Calculated properties

At the HSE06 hybrid DFT level, a selenium vacancy defect (v_{Se}) in YBO2Se (space group Cmc2_1) (remark: further charges may be stable) shows a (+2/+1) charge transition level above the VBM of 1.70 eV, a (+2/+1) charge transition level below the CBM of 1.58 eV, a (+1/0) charge transition level above the VBM of 2.54 eV and a (+1/0) charge transition level below the CBM of 0.74 eV.
At the r2SCAN with HSE06 band edges level, the Ti3La/amorphous ZrO2 interface (remark: a learned potential made the glass; doubtful) shows a p-type barrier height of 4.32 eV.